* monoclinic Tl₂HgPuS₄ (thallium mercury plutonium sulfide) (space group P2/m): r2SCAN+rVV10 shifted to the HSE06 gap static index of refraction (electronic only) 3.24, high-frequency relative permittivity 10.5, RI at 589 nm 3.38, birefringence Δn at long wavelengths 0.259, birefringence at a wavelength of 589 nm 0.492, E_onset (direct absorption, α = 1/μm) 0.92 eV
* orthorhombic PbMgF₄ (lead magnesium fluoride) (space group Cmc2₁): DFT (r2SCAN) hole effective mass along c 3.7 mₑ, hole effective mass along the a axis 4.5 mₑ, hole mass along the b-axis 40 mₑ
* tetragonal TiNi₁₂Ga₃ intermetallic (space group P4/mmm): r2SCAN + spin-orbit coupling net spin magnetization 0.17 T
* InGaPSb (space group R3m), +1.2% uniaxial strain along [0001]: DFT (r2SCAN) volume per atom 27.6 Å^3/atom